Calculated properties

- rock-salt HgTe (space group Fm-3m): MS2 unit-cell volume 215.3 Å³, number of atoms in the cell 8
- white tin (Sn): DFT (r2SCAN) unit-cell volume (4 atoms) 110.5 Å³
- MgHg3S3Te (space group Pmn21, No. 31): MACE-MPA-0 (machine-learned potential) unit-cell volume 455.9 Å³, number of formula units Z 2
- GeSi2O6 (space group C2, No. 5): PET-OMAD-S+D3(BJ) (machine-learned potential) unit-cell volume 226.4 Å³, number of atoms in the cell 18
- Na4BrF3 (space group Pm-3m, No. 221): DFT (PBE) unit-cell volume 141.5 Å³, number of atoms in the cell 8
- Ti5Al (space group Cmmm, No. 65): DFT (r2SCAN) unit-cell volume (12 atoms) 202.3 Å³
- CaAg6Ge2 (space group P4/mmm): MACE-MPA-0 (machine-learned potential) unit-cell volume 177.3 Å³, number of formula units Z 1, volume per atom 19.70 Å³
- Co4Pd3Ir (space group Immm): DFT (r2SCAN) unit-cell volume (16 atoms) 208.5 Å³, volume per atom 13.03 Å³
- CSe (space group Pnma, No. 62): r2SCAN+rVV10 unit-cell volume 213.6 Å³, number of formula units Z 4
- Cs2AsPS6 (space group Imm2): MS2 unit-cell volume 654.8 Å³, number of formula units Z 2
- NaAgI6 (space group P-1, No. 2): PBEsol+U unit-cell volume (8 atoms) 327.6 Å³, volume per atom 40.95 Å³
- Sn3Br2I4 (space group P-3m1): r2SCAN+rVV10 unit-cell volume 347.6 Å³, number of formula units Z 1